DFT results

formula	symmetry	functional	remark	result
Mg3AgSb3	Cm, monoclinic	PET-MAD, harmonic, at constant volume, on a structure that the potential relaxed and DFT didn't	-	harmonic phonon heat capacity at 298 K calculated with a machine-learned potential 167.3 J/(mol K)
Y2Rh	Pnma, orthorhombic	r2SCAN	-	E above hull 35 meV/atom; cohesive energy per atom 5.19 eV/atom; total density of states (TDOS) at E_F 0.93 per eV per atom; bare Sommerfeld coefficient 6.60 mJ/(mol K²); crystallographic density D_x 6.34 g/cm3
NiPdSe2	P-1, triclinic	r2SCAN	-	E above hull 105 meV/atom; cohesive energy per atom 3.72 eV/atom; total density of states (TDOS) at E_F 0.07 per eV per atom; bare Sommerfeld coefficient 0.64 mJ/(mol K²); crystallographic density D_x 6.46 g/cm3
La4C2N5	C2/m, monoclinic	r2SCAN	-	E above hull 40 meV/atom; cohesive energy per atom 6.16 eV/atom; total density of states (TDOS) at E_F 0.25 per eV per atom; bare Sommerfeld coefficient 6.5 mJ/(mol K²); crystallographic density D_x 6.75 g/cm3
Pd3Te2	R32, rhombohedral	PBEsol+DMFT	-	γ_el 3.965 mJ/(mol K²)
86.4ZrO2-13.6Al2O3 glass (mol%)	-	r2SCAN+rVV10	a learned potential made the glass	vibrational entropy at 300 K 2.10 k_B per atom; zero point energy E_ZP 73.0 meV/atom
Co6NiPd	Pmm2, orthorhombic	PBEsol+DMFT	-	γ_el 132.80 mJ/(mol K²)
Sc2Ni12Ge7	P-6	r2SCAN	-	E above hull 0.0 meV/atom; cohesive energy per atom 4.79 eV/atom; total density of states (TDOS) at E_F 0.38 per eV per atom; bare Sommerfeld coefficient 18.7 mJ/(mol K²); crystallographic density D_x 7.93 g/cm3
GdNi2B2C	I4/mmm	PBEsol+DMFT	-	γ_el 6.006 mJ/(mol K²)
Sc2TiPd3	Cmmm	r2SCAN	-	E above hull 49 meV/atom; cohesive energy per atom 4.92 eV/atom; total density of states (TDOS) at E_F 0.69 per eV per atom; bare Sommerfeld coefficient 9.78 mJ/(mol K²); crystallographic density D_x 7.30 g/cm3
Sc4CoPd2Zn	R-3m	r2SCAN	-	E above hull 38 meV/atom; cohesive energy per atom 4.42 eV/atom; total density of states (TDOS) at E_F 0.59 per eV per atom; bare Sommerfeld coefficient 11.04 mJ/(mol K²); crystallographic density D_x 6.12 g/cm3
double perovskite Mn2CrSbO6	-	r2SCAN+U	-	isochoric heat capacity C_V at T = 50 K 25 J/(mol K); isochoric heat capacity C_V at T = 100 K 76 J/(mol K); isochoric heat capacity C_V at T = 200 K 151 J/(mol K); isochoric heat capacity C_V at T = 298 K 191 J/(mol K); isochoric heat capacity C_V at T = 600 K 232 J/(mol K); isochoric heat capacity C_V at T = 1000 K 243 J/(mol K)